{"compound": "orthorhombic RhCr", "space_group": "Pmma, orthorhombic", "method": "DFT (PBEsol)", "remark": "doubtful", "lowest zone-centre optic mode frequency (negative when imaginary) [cm⁻¹]": -35.12}